DFT results

[RPBE] intermetallic CoCu2Al7 (P4/mnc), (101) surface: adsorption energy of Cl by RPBE = -1.59 eV, adsorption energy of OH by RPBE = -1.39 eV, adsorption energy of Cl less that of OH by RPBE = -0.20 eV